Computed values

Sn7Si5C2 [R3m, no. 160] | PBEsol | lowest optical phonon at the zone centre (negative if imaginary): -29.99 cm⁻¹
Cs2SeF2Cl4 [I4/mmm, no. 139], ε_[110] = +1.5%, uniaxial | PBEsol | lowest optical phonon at the zone centre (negative if imaginary): -29.55 cm⁻¹ | mean electronic relative permittivity: 3.036 | long-wavelength refractive index (mean over directions): 1.742
RhGaF6 [R-3, no. 148], cell parameters taken from InRhF6 | PBEsol | lowest optical phonon at the zone centre (negative if imaginary): 107.8 cm⁻¹
Al3Cu4W [P4/mmm, no. 123] | EAM (force field) | lowest optical phonon at the zone centre (negative if imaginary): 59.84 cm⁻¹
PtV2HfS8 [C2/m, no. 12], cell parameters taken from HfSn2PtS8 | SevenNet-0 (machine-learned potential) | lowest optical phonon at the zone centre (negative if imaginary): -86.09 cm⁻¹
HfBa2S2Se2 [I4/mmm, no. 139], (001) in-plane biaxial strain of +2.4% | r2SCAN | lowest optical phonon at the zone centre (negative if imaginary): 50.88 cm⁻¹
AgTi [Pmma, no. 51], (010) in-plane biaxial strain of +1.2% | EAM (force field) | lowest optical phonon at the zone centre (negative if imaginary): 60.49 cm⁻¹
Sc3Pb [P63/mmc] | PBEsol | lowest optical phonon at the zone centre (negative if imaginary): 74.50 cm⁻¹
HfSnSiGeO7 [P1, no. 1], ε_[001] = -3.6%, uniaxial | r2SCAN | lowest optical phonon at the zone centre (negative if imaginary): 69.17 cm⁻¹ | mean electronic relative permittivity: 3.991 | long-wavelength refractive index (mean over directions): 1.998
ZnCdSSe [P-6m2, no. 187] | PBEsol | lowest optical phonon at the zone centre (negative if imaginary): 10.67 cm⁻¹
MoLi3O3F3 [R3, no. 146], (0001) in-plane biaxial strain of -2% | r2SCAN | lowest optical phonon at the zone centre (negative if imaginary): 168.8 cm⁻¹ | mean electronic relative permittivity: 2.892 | long-wavelength refractive index (mean over directions): 1.701 | birefringence (extraordinary less ordinary index): -0.139
NbTiHfGe [P4mm, no. 99] | r2SCAN | lowest optical phonon at the zone centre (negative if imaginary): 133.2 cm⁻¹
In3AsSb2 [I-4m2, no. 119] | PBEsol | lowest optical phonon at the zone centre (negative if imaginary): 36.39 cm⁻¹ | mean lattice thermal conductivity at 300 K: 8.860 W/(m K) | lattice thermal conductivity across the c axis at 300 K: 9.405 W/(m K) | lattice thermal conductivity along the c axis at 300 K: 7.771 W/(m K) | mean lattice thermal conductivity at 300 K with a single isotope of each element: 8.890 W/(m K)
SnMg2SiAs4 [I-4, no. 82] | PBEsol | lowest optical phonon at the zone centre (negative if imaginary): 62.92 cm⁻¹
ZrMoN [P4/nmm], at 8 GPa | MACE-MPA-0 (machine-learned potential) | lowest optical phonon at the zone centre (negative if imaginary): 134.0 cm⁻¹
AuNi4 [C2/m, no. 12], cell parameters taken from Pt4Au | HSE06 (remark: doubtful: the run may have ended in a false, metastable or unconverged electronic or spin state) | lowest optical phonon at the zone centre (negative if imaginary): -97.12 cm⁻¹
CdMg6O7 [I4/mmm, no. 139] | PBEsol | lowest optical phonon at the zone centre (negative if imaginary): 84.84 cm⁻¹
MgLiCuSnS4 [I-4], +2% biaxial strain in the (001) plane | r2SCAN | lowest optical phonon at the zone centre (negative if imaginary): 84.41 cm⁻¹
In3AlP4 [R3m] | HSE06 | lowest optical phonon at the zone centre (negative if imaginary): 48.51 cm⁻¹
Si4GeSn3 [Cmm2], +4.5% biaxial strain in the (001) plane | GFN1-xTB (tight binding) | lowest optical phonon at the zone centre (negative if imaginary): 24.47 cm⁻¹
KAgC2 [P42/mmc] | r2SCAN | lowest optical phonon at the zone centre (negative if imaginary): 31.31 cm⁻¹
SnTi2Sr3O9 [P-3m1, no. 164], ε_[11-20] = -1.2%, uniaxial | r2SCAN | lowest optical phonon at the zone centre (negative if imaginary): 58.76 cm⁻¹ | mean electronic relative permittivity: 4.827 | long-wavelength refractive index (mean over directions): 2.197
VTa2Si2C5 [P3m1, no. 156] | PBEsol | lowest optical phonon at the zone centre (negative if imaginary): 35.95 cm⁻¹
HgRuSrH6 [R3m, no. 160] | HSE06 | lowest optical phonon at the zone centre (negative if imaginary): 52.47 cm⁻¹
Ge4C [R3m, no. 160], biaxially strained by +3% in the (0001) plane, cell otherwise fixed | PBEsol | lowest optical phonon at the zone centre (negative if imaginary): 49.93 cm⁻¹
KRbSb2S4 [C2, no. 5] | PBEsol | lowest optical phonon at the zone centre (negative if imaginary): 42.27 cm⁻¹
MgZn3Sn4As8 [P1] | PET-OMat-S (machine-learned potential) | lowest optical phonon at the zone centre (negative if imaginary): 43.87 cm⁻¹
AuRaSF [P4/nmm, no. 129] | r2SCAN | lowest optical phonon at the zone centre (negative if imaginary): -116.6 cm⁻¹
A15 PtCr3 [Pm-3n, no. 223] | r2SCAN | lowest optical phonon at the zone centre (negative if imaginary): 81.58 cm⁻¹
Sn3Rh3Zr3Li2Na [Imm2, no. 44] | r2SCAN | lowest optical phonon at the zone centre (negative if imaginary): 98.88 cm⁻¹
Ag2Rb2SeTe [P-6m2, no. 187] | LDA | lowest optical phonon at the zone centre (negative if imaginary): 41.55 cm⁻¹
K2Li2SeTe [P4mm], +1.2% uniaxial strain along [110] | HSE06 | lowest optical phonon at the zone centre (negative if imaginary): 79.31 cm⁻¹